| Crystal | Symmetry | System | Theory | Calculated optical (excitonic) gap [eV] |
|---|---|---|---|---|
| Na2Te | Fm-3m | on the r2SCAN+rVV10 structure | G0W0 and the Bethe-Salpeter equation, for the lowest exciton, which may be dark or indirect | 3.76 |